Ti2CuAl (Pmmm) by EAM (force field) (remark: doubtful: it relaxed to a cell whose proportions differ from the given one's by over 8%) => volume 16.1 Å³ per atom
MnAl₂TiO₆ (R3) by r2SCAN+U => energy above hull 60 meV/atom, density 4.40 g/cm³
Ca₃GeO₅ (I4/mcm) by SevenNet-0 (machine-learned potential) => volume 13.3 Å³ per atom
TiMnIr2 (Fm-3m) by DFT (r2SCAN) => states at Fermi level with spin-orbit coupling 0.13 per eV per atom, cohesive energy with spin-orbit coupling 5.93 eV/atom
TlPrTe₂ (R3̄m) by hybrid DFT (HSE06) (remark: 4f levels left out) => calculated least direct gap 1.83 eV, calculated band gap with spin-orbit coupling 0.87 eV
MgRhF6 (R-3) by DFT (r2SCAN) => formation energy -2.51 eV per atom
Zn2GeSiP4 (I-4) by HSE06 with spin–orbit coupling => undoped conductivity over relaxation time (900 K) 6.6e-05 ×10¹⁸ per Ω m s
TiVB₂ (Amm2) by DFT (r2SCAN) => density 5.14 g/cm³, cohesive energy 6.33 eV/atom, states at Fermi level 0.469 per eV per atom
NbW₂Cr (F4̄3m) by DFT (r2SCAN) => electrons per atom (filled shells, Nb 4d) 4.3, band centre from the Fermi level (filled shells, Nb 4d) -2.50 eV, electrons per atom (filled shells, W 5d) 4.9, band centre from the Fermi level (filled shells, W 5d) -2.60 eV, electrons per atom (filled shells, Cr 3d) 5.1, band centre from the Fermi level (filled shells, Cr 3d) -1.68 eV
CuHf2O5 (P21) by DFT (r2SCAN) => volume 11.3 Å³ per atom
Li2TaNbOs2Si2 (P-4m2) by DFT (r2SCAN) => nearest neighbours (Li–Nb) 2.61 Å, nearest neighbours (Li–Si) 2.61 Å, nearest neighbours (Os–Si) 2.62 Å, nearest neighbours (Ta–Os) 2.62 Å
LuNbO₄ (P2/c), Lu-on-Nb antisite (LuNb) by hybrid DFT (HSE06) (remark: further charges may be stable) => transition level above valence band (0/-1) 1.09 eV, transition level below conduction band (0/-1) 3.88 eV, transition level above valence band (-1/-2) 1.21 eV, transition level below conduction band (-1/-2) 3.76 eV
MgGa₂S₄ (C2/c) by DFT (r2SCAN) (remark: without LO-TO splitting) => highest zone-center phonon 450 cm⁻¹
V₂Fe₄GeSi (P4/mmm) by DFT (r2SCAN) => magnetic moment 0.00 μB per atom
chalcopyrite-type ZnGeP₂ by DFT (PBEsol) => lowest optical phonon at the zone centre (negative if imaginary) 92.90 cm⁻¹
Ni2MnGa (Fm-3m) by DFT (r2SCAN) => magnetisation 1.15 T, spin polarisation at Fermi level -57 %; vs measured: saturation magnetisation 0.603 T (Heusler, 290 K)
CsK₂Pt₃P₂ (R3̄m) by r2SCAN+rVV10 => absorption of a small sphere in water (400 to 700 nm) 24 μm²/μm³, absorption of a small sphere in water (700 to 1350 nm) 8.1 μm²/μm³
MgAsP (C222), applied [001]–[010] shear of +0.75% by DFT (r2SCAN) => onset of strong absorption (10 per μm) 2.365 eV, reflectance at 589 nm 33.10 %, refractive index at 589 nm 3.702, extinction coefficient at 589 nm 0.160, refractive index at 193 nm 1.587, extinction coefficient at 193 nm 2.549
MnHClF₂ (P2₁/m) by hybrid DFT (HSE06) => calculated least direct gap 5.83 eV
Bi₄O₄Se₃ (I4mm) by r2SCAN+D4 => volume 27.3 Å³ per atom
Sr₂Ca₆Mn₈O₂₁ (P1) by hybrid DFT (HSE06) => sizes of the largest moments within atomic spheres (Mn) 3.29 μB, sizes of the largest moments within atomic spheres (O) 0.12 μB
Sc3Se4 (C2/m), (201) surface, ending in Se over Sc by DFT (r2SCAN) => outer atoms move out from slab middle (Se) 0.00 Å
Ba2LaBiO6 (C2/m), -1.5% uniaxial strain along [010] by PET-OMAD-S+D3(BJ) (machine-learned potential) => lowest optical phonon at the zone centre (negative if imaginary) 40.45 cm⁻¹
GdNi2Ga (Pmma) by DFT (r2SCAN) => formation energy -0.52 eV per atom
Cs₂Pa(BO₃)₂ (R3̄m) by hybrid DFT (HSE06) => sizes of the largest moments within atomic spheres (Pa) 0.80 μB
TaW₂Mo (F4̄3m), (110) surface, 9.0 Å slab by PET-OMat-S (machine-learned potential) => surface energy 2.98 J/m²
Ba2AgZn6Ga (C2/m) by DFT (r2SCAN) => field gradient Vzz (Ba) -6.77 ×10²¹ V/m², field gradient's asymmetry (Ba) 0.23, quadrupole coupling size (Ba) 38.6 MHz, highest NQR line (Ba) 19.5 MHz, field gradient Vzz (Ag) -8.10 ×10²¹ V/m², field gradient's asymmetry (Ag) 0.62
HgZnS2 (Pna21), +2% biaxial strain in the (001) plane, other dimensions held by PET-MAD-S 1.6 (machine-learned potential) => lowest optical phonon at the zone centre (negative if imaginary) 27.90 cm⁻¹
Ca₂AgIn₅ (I4/mmm) by DFT (r2SCAN) => volume 24.7 Å³ per atom
P4/mmm FePt(001) on P212121 As2O5(100) by r2SCAN+rVV10 => shortest distance across 1.84 Å, interface dipole -1.98 eV
Rb₂AgAs₃Se₆ (P2₁/c), Rb-site vacancy (VRb), crystallographic site 4e, x/a = 0.08, y/b = 0.11, z/c = 0.23 by r2SCAN+rVV10 with HSE06 band edges => transition level above valence band (0/-1) 0.17 eV, transition level below conduction band (0/-1) 1.97 eV
Bi₂NiPdO₆ (P2₁/c) by r2SCAN+U => magnetic moment 0.00 μB per atom